Calculated properties

| crystal | space group | theory | result | measured |
|---|---|---|---|---|
| eta-AuSn4 | Ccce | r²SCAN | energy above hull 80 meV/atom; cohesive energy 3.27 eV/atom; states at Fermi level 0.43 per eV per atom; unenhanced Sommerfeld coefficient 5.05 mJ/(mol K²); density 8.75 g/cm³; formation energy with spin-orbit coupling 0.023 eV/atom | AuSn4 (Aea2): density 8.931 g/cm³ (297.8 K, specific gravity of alloy at this composition); AuSn4 (η, Aea2): formation enthalpy -38.7 kJ/mol (273 K) |
| Y2ScAl | P4mm | r²SCAN | energy above hull 66 meV/atom; cohesive energy 4.17 eV/atom; states at Fermi level 0.72 per eV per atom; unenhanced Sommerfeld coefficient 6.80 mJ/(mol K²); density 3.93 g/cm³ | - |
| Hf2Ni2Sn | P4/mbm | r²SCAN | energy above hull 41 meV/atom; cohesive energy 5.63 eV/atom; states at Fermi level 0.37 per eV per atom; unenhanced Sommerfeld coefficient 4.40 mJ/(mol K²); density 11.82 g/cm³; formation energy with spin-orbit coupling -0.570 eV/atom | - |
| Ti6FeAl2 | P-62m | r²SCAN | energy above hull 60 meV/atom; cohesive energy 4.68 eV/atom; states at Fermi level 0.99 per eV per atom; unenhanced Sommerfeld coefficient 21.06 mJ/(mol K²); density 4.55 g/cm³ | - |
| La12Ni6Sb | Im-3 | r²SCAN | energy above hull 12 meV/atom; cohesive energy 4.44 eV/atom; states at Fermi level 1.18 per eV per atom; unenhanced Sommerfeld coefficient 53.0 mJ/(mol K²); density 6.61 g/cm³; formation energy with spin-orbit coupling -0.352 eV/atom | - |
| Ca2FeRhO6 | P-1 | r²SCAN | energy above hull 55 meV/atom; cohesive energy 5.17 eV/atom; states at Fermi level 0.30 per eV per atom; unenhanced Sommerfeld coefficient 7.0 mJ/(mol K²); density 5.01 g/cm³ | - |
| CaIn3Bi2 | C2/c | r²SCAN+rVV10 | energy above hull 66 meV/atom; cohesive energy 2.82 eV/atom; states at Fermi level 0.32 per eV per atom; unenhanced Sommerfeld coefficient 4.56 mJ/(mol K²); density 7.73 g/cm³; formation energy with spin-orbit coupling -0.277 eV/atom | - |
| Yb5Cu2Cd | I4/mcm | r²SCAN | energy above hull 0.0 meV/atom; cohesive energy 2.62 eV/atom; states at Fermi level 0.78 per eV per atom; unenhanced Sommerfeld coefficient 14.64 mJ/(mol K²); density 8.87 g/cm³; formation energy with spin-orbit coupling -0.253 eV/atom | - |
| CoGaRhS4 | P4122 | r²SCAN | energy above hull 58 meV/atom; cohesive energy 4.16 eV/atom; states at Fermi level 0.26 per eV per atom; unenhanced Sommerfeld coefficient 4.27 mJ/(mol K²); density 5.03 g/cm³ | - |
| Zr2Ta4Al3C3 | C2/c | r²SCAN | energy above hull 0.0 meV/atom; cohesive energy 7.10 eV/atom; states at Fermi level 0.35 per eV per atom; unenhanced Sommerfeld coefficient 9.8 mJ/(mol K²); density 9.38 g/cm³; formation energy with spin-orbit coupling -0.705 eV/atom | - |
| CoOBr2 | Immm | r²SCAN+U+rVV10 | energy above hull 350 meV/atom; states at Fermi level 0.56 per eV per atom; unenhanced Sommerfeld coefficient 5.28 mJ/(mol K²); density 4.79 g/cm³ | - |
| Ca3Pt7Cu2 | R-3m | r²SCAN | energy above hull 15 meV/atom; cohesive energy 5.28 eV/atom; states at Fermi level 0.55 per eV per atom; unenhanced Sommerfeld coefficient 15.5 mJ/(mol K²); density 12.55 g/cm³; formation energy with spin-orbit coupling -0.775 eV/atom | - |
| Na2MnPuSe4 | P2/m | r²SCAN | energy above hull 18 meV/atom; cohesive energy 3.73 eV/atom; states at Fermi level 0.22 per eV per atom; unenhanced Sommerfeld coefficient 4.24 mJ/(mol K²); density 5.64 g/cm³; formation energy with spin-orbit coupling -1.398 eV/atom | - |
| NiIr3 | Pmmm | r²SCAN | energy above hull 25 meV/atom; cohesive energy 6.49 eV/atom; states at Fermi level 0.89 per eV per atom; unenhanced Sommerfeld coefficient 8.40 mJ/(mol K²); density 19.7 g/cm³; formation energy with spin-orbit coupling 0.004 eV/atom | - |
| Y7SbSe5 | Cmcm | r²SCAN+rVV10 | energy above hull 0.0 meV/atom; cohesive energy 5.39 eV/atom; states at Fermi level 0.46 per eV per atom; unenhanced Sommerfeld coefficient 14.2 mJ/(mol K²); density 5.81 g/cm³; formation energy with spin-orbit coupling -1.798 eV/atom | - |
| HfPd6Au | P4/mmm | r²SCAN | energy above hull 3 meV/atom; cohesive energy 4.81 eV/atom; states at Fermi level 0.57 per eV per atom; unenhanced Sommerfeld coefficient 10.72 mJ/(mol K²); density 13.41 g/cm³; formation energy with spin-orbit coupling -0.508 eV/atom | - |
| ZrGaAl | Pnma | r²SCAN | energy above hull 0.0 meV/atom; cohesive energy 4.68 eV/atom; states at Fermi level 0.17 per eV per atom; unenhanced Sommerfeld coefficient 1.20 mJ/(mol K²); density 5.91 g/cm³ | - |
| CuAgIn | Pnma | r²SCAN | energy above hull 72 meV/atom; cohesive energy 3.03 eV/atom; states at Fermi level 0.22 per eV per atom; unenhanced Sommerfeld coefficient 1.59 mJ/(mol K²); density 9.37 g/cm³ | - |
| Sc3MgCo2 | P4/mmm | r²SCAN | energy above hull 0.0 meV/atom; cohesive energy 4.13 eV/atom; states at Fermi level 0.34 per eV per atom; unenhanced Sommerfeld coefficient 4.86 mJ/(mol K²); density 4.17 g/cm³ | - |
| Cr2VTe6 | C2/m | r²SCAN+rVV10 | energy above hull 50 meV/atom; cohesive energy 3.44 eV/atom; states at Fermi level 0.37 per eV per atom; unenhanced Sommerfeld coefficient 7.92 mJ/(mol K²); density 6.53 g/cm³; formation energy with spin-orbit coupling -0.388 eV/atom | - |
| Ca3Ni8Pd | R-3m | r²SCAN | energy above hull 0.0 meV/atom; cohesive energy 4.15 eV/atom; states at Fermi level 0.61 per eV per atom; unenhanced Sommerfeld coefficient 17.3 mJ/(mol K²); density 6.57 g/cm³ | - |
| Mg2Ir3In | Cmmm | r²SCAN | energy above hull 63 meV/atom; cohesive energy 4.84 eV/atom; states at Fermi level 0.33 per eV per atom; unenhanced Sommerfeld coefficient 4.62 mJ/(mol K²); density 13.27 g/cm³; formation energy with spin-orbit coupling -0.285 eV/atom | - |
| PtAlCrO6 | P42nm | r²SCAN | energy above hull 21 meV/atom; cohesive energy 5.16 eV/atom; states at Fermi level 0.09 per eV per atom; unenhanced Sommerfeld coefficient 1.89 mJ/(mol K²); density 7.07 g/cm³; formation energy with spin-orbit coupling -1.862 eV/atom | - |
| Cu6AgSn | P-6m2 | r²SCAN | energy above hull 56 meV/atom; cohesive energy 3.63 eV/atom; states at Fermi level 0.28 per eV per atom; unenhanced Sommerfeld coefficient 5.28 mJ/(mol K²); density 9.39 g/cm³; formation energy with spin-orbit coupling 0.056 eV/atom | - |